At the r2SCAN+U level, trigonal Ni6Fe2O9 (nickel iron oxide) (P-31m) shows a formation energy of -1.3 eV atom⁻¹.
At the PBE0 level, B1 cadmium oxide shows a TO phonon frequency at Γ of 250 cm-1. In experiments on CdO (Fm-3m), the zone-centre TO phonon is 32.5 meV.
At the AM05 level, orthorhombic ZrTiGe (zirconium titanium germanide) (Ima2) shows a calculated band-gap energy of 0.0 eV.
According to r2SCAN meta-GGA, monoclinic CaO4Sr (C2) (300 K) has a cutoff frequency for 50% of the phonon heat transport in 100 nm grains of 92 cm-1 and a cutoff frequency for 90% of the phonon heat transport in 100 nm grains of 211 cm-1.